When Rh2MnPb in Fm-3m (transition: Curie) is calculated with PBE linear response, mean field, the mean-field Curie temperature by linear response is 458 K.
When Ba2CrOsO6 in P6_3mc (transition: Curie) is calculated with r2SCAN linear response, mean field, the mean-field Curie temperature by linear response is 1011 K.